Computed values

BaAg$_{2}$AlF$_{8}$ (P$\bar{1}$) by r2SCAN with spin–orbit coupling → spin magnetisation 0.07 T
Pd$_{9}$Pt$_{2}$Ag (P4/mmm) by r2SCAN with spin–orbit coupling → spin magnetisation 0.24 T